crystal & space group & theory & conventional cell volume [Å³] & number of atoms in the cell \\
\hline
Al$_{3}$CoSc$_{3}$Ge$_{2}$ & P$\bar{6}$2m & MACE-MPA-0 (machine-learned potential) & 151.4 & 9 \\